First-principles data

Al₃InS₂Si₂ (C2, No. 5) was studied in r²SCAN, where its ε(0) equals 12.6. Within GGA-PBEsol, weberite-type La₃NbO₇ (Pnma, No. 62) ((100) in-plane biaxial strain of +2.4%, no out-of-plane cell relaxation) is found to have an ε(0) of 35.2.